Computed values

With DFT (PBEsol), we obtain for hexagonal LiNiLa [P6̄2m] (uniaxial [0001] strain of -2.4%) a density of electronic states g(E) within roughly 0.2 eV on either side of the Fermi level of 0.632 states/eV per atom.
Calculations on Sb solute in Cu under −1.5 GPa at T = 350 °C with PBEsol energies in the five-frequency model (remark: positive pressure is hydrostatic tension) yield an activation energy Ea of the impurity diffusion coefficient of 1.80 eV.